First-principles data

Q: What does r²SCAN give for Mn₅Al₂SiB₂ (space group P4/mbm)?
A: The B 2p orbital occupancy per atom is 2.7 and the occupied B 2p band center relative to the Fermi level is -4.53 eV.

Q: What does r²SCAN give for Cu4Ga3AlSe8 (space group P1)?
A: The Pugh's ratio B/G is 2.19, the speed of longitudinal sound waves is 4.60 km/s, the transverse sound velocity is 2.45 km/s, the Debye sound velocity vD is 2.74 km/s, the T_Debye is 292 K and the minimum phonon thermal conductivity is 0.68 W/m·K.

Q: What does r2SCAN+rVV10 give for Pd(111) deposited on MoSe₂(0001) (remark: this method failed a lab check: work of separation)?
A: The interface separation energy is 1.41 J m⁻².

Task: estimate the HSE result for Al3B2As5 (space group R3m).
Answer: calculated direct band gap 1.266 eV

Q: What does GGA-PBEsol give for ZrAg₅O₃ (zirconium silver oxide) (space group P31m)?
A: The second-order elastic constant C33 is 166.0 GPa, the second-order elastic constant C44 is 2.58 GPa and the νH is 0.455.

Task: estimate the r2SCAN+U result for MnHfO₄ (manganese hafnium oxide) (space group P2/c) (at 300 K).
Answer: median mean free path Λ of thermal energy carriers 5.9 nm, κ-weighted median phonon speed 2.6 km/s and thermal-conductivity-weighted median phonon lifetime 2.7 ps

Task: estimate the r²SCAN result for FeCo5Ga4 (space group P4/mmm).
Answer: Js 0.51 T and spin polarization of the density of states at the Fermi level 5 %

Q: What does r²SCAN give for Sr₃Cu₄Sb₄ (strontium copper antimonide) (space group Immm)?
A: The unscreened Drude plasma energy is 2.30 eV, the unscreened plasma energy (minimum over polarisation directions) is 0.70 eV, the position of the lowest plasmon resonance is 13.00 eV, the solar-weighted absorptance of an optically thick sample is 57 %, the visible light transmittance of a 10 nm film is 23 % and the spectral width of the hyperbolic regime is 0.33 eV.

Q: What does HSE give for Ag4TiS4 (space group I-42m)?
A: The calculated bandgap is 2.30 eV.

Q: What does r²SCAN give for IrGa₂ intermetallic (space group Cmcm)?
A: The wavelength of the reflectance dip is 520 nm and the reflectance R(λ_dip) is 41 %.

Task: estimate the r2SCAN+D3(BJ) result for AlSe (aluminum selenide) (space group P6₃mc).
Answer: isotropic shear modulus μ (Hill approximation) 18.46 GPa, Hill-averaged Young's modulus 46.09 GPa, second-order elastic constant C11 100.3 GPa, second-order elastic constant C12 27.11 GPa and second-order elastic constant C13 8.69 GPa

Task: estimate the r²SCAN result for CeRu₂Ge₂ (cerium ruthenium germanide) (space group I4/mmm).
Answer: Vzz(Ru) 3.24 ×10²¹ V/m², EFG asymmetry parameter η at the Ru site 0.00, Ru NQCC (absolute value) 36.0 MHz, highest pure quadrupole resonance frequency of ruthenium 10.8 MHz, Vzz(Ge) 7.45 ×10²¹ V/m² and EFG asymmetry parameter η at the Ge site 0.00

Task: estimate the r²SCAN result for ScIrB₄ (scandium iridium boride) (space group Pbam).
Answer: absorptive part of the interband relative permittivity at 3 eV 14 and absorptive part of the interband relative permittivity at 5 eV 8.9

Task: estimate the HSE result for Ce₃Ni₂Si₄ (cerium nickel silicide) (space group C2/m).
Answer: calculated bandgap 0.00 eV

Q: What does HSE give for Fr₂TiF₅ (francium titanium fluoride) (space group Pmmm)?
A: The calculated bandgap is 3.15 eV.

Task: estimate the r2SCAN+rVV10 shifted to the HSE06 gap result for Ba2Ca2P2O (space group I4/mmm).
Answer: refractive index n (λ → ∞) 2.65, ε_inf 7.03, RI at 589 nm 2.82, long-wavelength Δn 0.192, birefringence (λ = 589 nm) 0.004 and direct-transition absorption onset at α = 1 × 10⁴ cm⁻¹ 1.16 eV

Task: estimate the r²SCAN result for Y₈IrCu₂ intermetallic (space group C2/m).
Answer: Vzz(Cu) -4.24 ×10²¹ V/m², EFG asymmetry parameter η at the Cu site 0.62, Cu NQCC (absolute value) 22.6 MHz and highest pure quadrupole resonance frequency of copper 12.0 MHz

Q: What does GGA-PBEsol give for Be2Zn3CdTe6 (space group P1)?
A: The cell volume per atom is 26.7 Å³/atom.

Q: What does r2SCAN+rVV10 with HSE06 band edges give for a CoSi₂(110) contact to MoSi₂N₄ monolayer (remark: this method failed a lab check: a barrier's change between two contacts, against spectra)?
A: The electron injection barrier is 1.16 eV and the hole injection barrier is 1.22 eV.

Task: estimate the HSE result for niobium substituting for silicon in amorphous silicon-nitrogen-oxygen (40 at.% Si, 40 at.% N and 20 at.% O) (remark: this method missed its lab check in oxides; a learned potential made the glass).
Answer: standard deviation over sites of the vertical charge transition level above the VBM, charge +1 to 0 0.37 eV, standard deviation over sites of the vertical charge transition level above the VBM, charge 0 to +1 0.47 eV, standard deviation over sites of the vertical charge transition level above the VBM, charge 0 to -1 0.51 eV and standard deviation over sites of the vertical charge transition level above the VBM, charge -1 to 0 1.07 eV

Q: What does HSE06 + SOC give for electron carriers in LT-ZrMo₂O₈?
A: The S at carrier concentration 1e+18 cm⁻³ and T = 900 K is -642 μV/K, the S at carrier concentration 1e+19 cm⁻³ and T = 900 K is -444 μV/K, the S at carrier concentration 1e+20 cm⁻³ and T = 900 K is -252 μV/K and the S at carrier concentration 1e+21 cm⁻³ and T = 900 K is -102 μV/K.

Q: What does r2SCAN+rVV10 give for GdNHBr (space group P6₃mc)?
A: The Vzz(Gd) is 33.3 ×10²¹ V/m², the EFG asymmetry parameter η at the Gd site is 0.00, the Gd NQCC (absolute value) is 1021 MHz, the highest pure quadrupole resonance frequency of gadolinium is 511 MHz, the Vzz(N) is 4.23 ×10²¹ V/m² and the EFG asymmetry parameter η at the N site is 0.01.

Q: What does the Bethe-Salpeter equation for an X-ray absorption spectrum (on r2SCAN's bands) give for (OF₂)(CF₄) (space group Cm)?
A: The Bethe–Salpeter O 1s photoabsorption cross section at the lowest-energy peak is 10.4 Mb.

Task: estimate the r2SCAN+rVV10 result for I4/mcm Ta2Si(101) on Fm-3m CaO(100).
Answer: shortest interfacial contact distance 2.10 angstrom and interfacial dipole 2.85 eV

Q: What does r²SCAN give for Ba2CuNiGe6 (space group Amm2) (at 8 GPa)?
A: The longest Ge–X distance (X = first-shell neighbor) is 2.665 angstrom and the ΔV/V0 is -8.783 %.

Task: estimate the GGA-PBEsol result for YPt₄In intermetallic (space group F4̄3m).
Answer: softest optical mode frequency at q = 0 (negative if unstable) -43.91 1/cm

Q: What does r2SCAN+rVV10 give for PbI2 on BiITe?
A: The E_bind is 9.37 meV/Å² and the interfacial distance is 3.755 angstrom.

Q: What does r2SCAN+rVV10 give for ordered Ba₀.₂₅Sr₀.₂₅Ca₀.₅Te (space group P2/m)?
A: The u_rms(Ba) along a at 298 K is 0.106 angstrom, the rms displacement of Ba along the b axis at 298 K is 0.103 angstrom, the rms thermal displacement of Ba atoms parallel to c at 298 K is 0.107 angstrom, the u_rms(Sr) along a at 298 K is 0.109 angstrom, the rms displacement of Sr along the b axis at 298 K is 0.110 angstrom and the rms thermal displacement of Sr atoms parallel to c at 298 K is 0.114 angstrom.

Q: What does r2SCAN+rVV10 give for La₆Bi₃As₂Te (space group C2/m) (remark: metallic, and in good metals electrons carry most of the heat)?
A: The Pugh's ratio B/G is 1.73, the speed of longitudinal sound waves is 3.86 km/s, the transverse sound velocity is 2.21 km/s, the Debye sound velocity vD is 2.45 km/s, the T_Debye is 227 K and the minimum phonon thermal conductivity is 0.44 W/m·K.

Q: What does r²SCAN give for La₂Ni₄PtSb₃ (lanthanum nickel platinum antimonide) (space group P4̄m2)?
A: The absorptive part of the interband relative permittivity at 3 eV is 9.0 and the absorptive part of the interband relative permittivity at 5 eV is 8.9.

Task: estimate the HSE result for hexahydroborite (Ca[B(OH)₄]₂·2H₂O).
Answer: ε_inf 2.31, optical refractive index 1.52, birefringence δ 0.013, reflectivity below the band gap 0.043 and electronic dipole polarizability 14.1 Å³ per formula unit
Measurements on it find a refractive index of 1.498 (hexahydroborite, at 589 nm, least principal value).

Q: What does r2SCAN+rVV10 give for La₈As₃NTe₄ (space group R3̄m)?
A: The mean ε2 over 800–2500 nm (interband only, no Drude term) is 9.0.